AlGa4As3N2 (C2) by DFT-LDA -> electron effective mass m* 0.07 m0
α-VIr (Cmmm), +2.4% uniaxial strain along [010] by DFT-LDA -> minimum optical phonon frequency ω_min at the Γ point (imaginary modes negative) 117.9 cm-1
Zn2TeS (I-42d) by HSE -> computed electronic band gap 2.50 eV; vs lab value: ZnS0.5Te0.5 (alloy): band gap = 2.36 eV
TiVF6 (R-3) by r2SCAN+U -> one-dimensional rms displacement of Ti atoms at 0 K 0.039 Å, one-dimensional rms displacement of V atoms at 0 K 0.041 Å, one-dimensional rms displacement of F atoms at 0 K 0.066 Å